DFT results

1. Ta2NiPd6 [P42/mnm]: r2SCAN resistivity × MFP, worst axis 19.0 ×10⁻¹⁶ Ω m²
2. tetragonal Ag6GeO4(SeO4) [I41/amd, no. 141]: r2SCAN resistivity × MFP, worst axis 784 ×10⁻¹⁶ Ω m²
3. Ti5TaRh4 [P4/mmm]: r2SCAN resistivity × MFP, worst axis 42.4 ×10⁻¹⁶ Ω m²
4. rhombohedral CaLaTeSe [R3m, no. 160]: r2SCAN+rVV10 resistivity × MFP, worst axis 28.7 ×10⁻¹⁶ Ω m²
5. NiPtO4 [Cmmm]: r2SCAN+U resistivity × MFP, worst axis 940 ×10⁻¹⁶ Ω m²
6. tetragonal TaZn [P4/mmm, no. 123]: r2SCAN resistivity × MFP, worst axis 17.0 ×10⁻¹⁶ Ω m²
7. monoclinic TiMoSb4 [Cm, no. 8]: r2SCAN resistivity × MFP, worst axis 266 ×10⁻¹⁶ Ω m²
8. tetragonal Rh5BeGa4 [P4/mmm, no. 123]: r2SCAN resistivity × MFP, worst axis 24.5 ×10⁻¹⁶ Ω m²
9. rhombohedral V11W2 [R-3m, no. 166]: r2SCAN resistivity × MFP, worst axis 22.9 ×10⁻¹⁶ Ω m²
10. rhombohedral La4Ni3Pb4 [R3, no. 146]: r2SCAN resistivity × MFP, worst axis 39.5 ×10⁻¹⁶ Ω m²
11. La2Ga2Ge [Cmcm]: r2SCAN resistivity × MFP, worst axis 225 ×10⁻¹⁶ Ω m²
12. Mg3Pd2AuIn3 [P-62m]: r2SCAN resistivity × MFP, worst axis 18.5 ×10⁻¹⁶ Ω m²
13. tetragonal ScCo4Al8 [I4/mmm, no. 139]: r2SCAN resistivity × MFP, worst axis 20.4 ×10⁻¹⁶ Ω m²
14. Ba2Au5Sb3 [Ibam]: r2SCAN+rVV10 resistivity × MFP, worst axis 50.5 ×10⁻¹⁶ Ω m²
15. tetragonal Ta2FeCo9 [P4/mmm, no. 123]: r2SCAN resistivity × MFP, worst axis 31.5 ×10⁻¹⁶ Ω m², spin polarization P of the electric current -29 %
16. hexagonal Hf6CuSn2 [P-62m, no. 189]: r2SCAN resistivity × MFP, worst axis 45.3 ×10⁻¹⁶ Ω m²
17. HfPt6Sb [P4/mmm]: r2SCAN resistivity × MFP, worst axis 53.6 ×10⁻¹⁶ Ω m²
18. Hf2Ta3Si4 [P21/c]: r2SCAN resistivity × MFP, worst axis 28.2 ×10⁻¹⁶ Ω m²
19. orthorhombic BaPd2Al [Pmmn, no. 59]: r2SCAN resistivity × MFP, worst axis 59.4 ×10⁻¹⁶ Ω m²
20. monoclinic Ca4RhAg [C2/c, no. 15]: r2SCAN resistivity × MFP, worst axis 31.2 ×10⁻¹⁶ Ω m²
21. FeRu4Ga3 [I4/mmm]: r2SCAN resistivity × MFP, worst axis 15.1 ×10⁻¹⁶ Ω m²
22. Co2NiAl [I-4m2]: r2SCAN resistivity × MFP, worst axis 9.31 ×10⁻¹⁶ Ω m², spin polarization P of the electric current 80 %
23. tetragonal TiVMoMn [P4mm, no. 99]: r2SCAN resistivity × MFP, worst axis 56.0 ×10⁻¹⁶ Ω m²
24. hexagonal ScAgZn [P63/mmc, no. 194]: r2SCAN resistivity × MFP, worst axis 17.0 ×10⁻¹⁶ Ω m²
25. tetragonal LiCe2Ir4Si3 [P-4m2, no. 115]: r2SCAN resistivity × MFP, worst axis 20.1 ×10⁻¹⁶ Ω m², spin polarization P of the electric current -43 %
26. rhombohedral Mg4Au3Sn [R-3m, no. 166]: r2SCAN resistivity × MFP, worst axis 11.3 ×10⁻¹⁶ Ω m²
27. orthorhombic Ag2ZnGa [Imm2, no. 44]: r2SCAN resistivity × MFP, worst axis 10.4 ×10⁻¹⁶ Ω m²
28. monoclinic Y5AgS4 [C2/m, no. 12]: r2SCAN resistivity × MFP, worst axis 29.2 ×10⁻¹⁶ Ω m²
29. orthorhombic NbW2MoS8 [Pmm2, no. 25]: r2SCAN+rVV10 resistivity × MFP, worst axis 246 ×10⁻¹⁶ Ω m²
30. triclinic Ca13Pt2 [P-1, no. 2]: r2SCAN resistivity × MFP, worst axis 33.3 ×10⁻¹⁶ Ω m²
31. YZr2Ga9 [P4/mmm]: r2SCAN resistivity × MFP, worst axis 13.5 ×10⁻¹⁶ Ω m²
32. Co5Ni [Amm2]: r2SCAN resistivity × MFP, worst axis 10.0 ×10⁻¹⁶ Ω m², spin polarization P of the electric current 66 %